{"formula": "Ta6NbWC8", "sg": "Immm, no. 71", "case": "Nb_Ta (q = 0) defect (site 2 of 3), 32-atom supercell", "xc": "LDA", "density of states within about 0.4 eV of the Fermi level [states/eV per atom]": 0.345}
{"formula": "Cu2HgSnSeS3 (11-1)", "sg": "Cm, no. 8", "case": "S-terminated, with Cu beneath", "xc": "r²SCAN", "work function [eV]": 6.02}
{"formula": "NiZnSi", "sg": "P4/nmm, no. 129", "xc": "r²SCAN", "unscreened plasma energy of free electrons [eV]": 6.58, "least unscreened plasma energy over polarisations [eV]": 6.33, "lowest plasmon [eV]": 17.42, "plasmonic quality −ε1/ε2 at 633 nm": 0.37, "sunlight absorbed by an opaque piece [%]": 36, "daylight through a 10 nm film [%]": 35}
{"formula": "I4/mcm Ta5Si3(110) on Fm-3m PbSe(110)", "xc": "r2SCAN+rVV10", "remark": "this method failed a lab check: work of separation", "work of separation [J/m²]": 2.27}